[PET-OMat-S (machine-learned potential)] Hf5TiRh4 in P4/mmm: unit-cell volume (10 atoms) = 178.5 Å³, volume per atom = 17.85 Å³
[PBE] Ga2In2AsPSb2 in Pm: cell volume V = 231.9 Å³, number of formula units Z = 1, volume per atom = 28.99 Å³
[HSE06+D3] BeMn2O8 in P-3m1: unit-cell volume (11 atoms) = 144.0 Å³, volume per atom = 13.10 Å³
[r2SCAN] NdMn6Ge6 in P6/mmm, no. 191: unit cell volume (13 atoms) = 194.1 Å³
[PET-OMat-S (machine-learned potential)] SrCa3Pt2Cu2Al8 in Cm, no. 8: cell volume = 650.9 Å³, number of atoms in the cell = 32
[HSE06] Au4BSi in C2/m, no. 12: unit cell volume (12 atoms) = 203.8 Å³
[PET-OMAD-S (machine-learned potential)] cubic Laves phase YRh2: volume of the unit cell = 411.6 Å³, number of formula units Z = 8
[r2SCAN] Ca3PbN in Pm-3m: unit cell volume (5 atoms) = 118.0 Å³, volume per atom = 23.59 Å³
[PBEsol] Ti2TaGeSi5 in C2, no. 5: cell volume V (18 atoms) = 256.3 Å³, volume per atom = 14.24 Å³
[PBEsol] Nb2MoGa2 in P4/mbm: conventional cell volume = 158.5 Å³, number of formula units Z = 2
[r2SCAN] Pt3Ag2Cu2 in P-1, no. 2: volume of the unit cell = 103.6 Å³, number of formula units Z = 1, volume per atom = 14.80 Å³
[HSE06] Be2ZnCdSe4 in Pc, no. 7: unit-cell volume (16 atoms) = 336.2 Å³
[PBE] GaAl2Sb2As in I-4m2, no. 119: unit cell volume = 332.8 Å³, number of atoms in the cell = 12, volume per atom = 27.73 Å³
[PBEsol] SiB2O5 in P-421m, no. 113: volume of the unit cell (Z = 2) = 273.1 Å³, volume per atom = 17.07 Å³
[PBEsol] cubic perovskite CsPbBr3: cell volume (5 atoms) = 203.5 Å³, volume per atom = 40.69 Å³
[r2SCAN] Ca2Ac3NpN6 in P-1: unit cell volume = 215.6 Å³, number of atoms in the cell = 12